First-principles data

Q: What does the study of doping limits (r2SCAN, against HSE06's band edges) give for LiGeSbTe3 (P3m1)?
A: The CBM energy minus n-type Fermi-level pinning energy is 1.074 eV and the p-type doping limit above the VBM is 0.32 eV.

Q: What does the study of doping limits (r2SCAN, against HSE06's band edges) give for Zn2MgTe3 (Cc, No. 9)?
A: The CBM energy minus n-type Fermi-level pinning energy is 0.38 eV, the p-type doping limit above the VBM is -0.23 eV and the lower of the two doping limits, each measured into the gap from its band edge is -0.23 eV.

Q: What does the study of doping limits (r2SCAN, against HSE06's band edges) give for Al3GaN4 (Pm, No. 6)?
A: The CBM energy minus n-type Fermi-level pinning energy is -0.07 eV and the p-type doping limit above the VBM is 0.24 eV.

Task: estimate the the study of doping limits (r2SCAN, against HSE06's band edges) result for InYO3 (P6_3cm, No. 185).
Answer: CBM energy minus n-type Fermi-level pinning energy -0.86 eV and p-type doping limit above the VBM 0.97 eV

Q: What does the study of doping limits (r2SCAN, against HSE06's band edges) give for InNaSe2 (R-3m, No. 166)?
A: The CBM energy minus n-type Fermi-level pinning energy is -0.09 eV, the p-type doping limit above the VBM is 0.33 eV and the higher of the two doping limits, each measured into the gap from its band edge is 0.33 eV.

Q: What does the study of doping limits (r2SCAN+rVV10, against HSE06's band edges) give for RbBS2 (R-3c, No. 167)?
A: The CBM energy minus n-type Fermi-level pinning energy is 0.87 eV.

Task: estimate the the study of doping limits (r2SCAN, against HSE06's band edges) result for TaMgLaCaO6 (Pc, No. 7).
Answer: CBM energy minus n-type Fermi-level pinning energy 1.17 eV and p-type doping limit above the VBM 2.26 eV

Task: estimate the the study of doping limits (r2SCAN, against HSE06's band edges) result for MgTeO4 (P2/c).
Answer: CBM energy minus n-type Fermi-level pinning energy -0.57 eV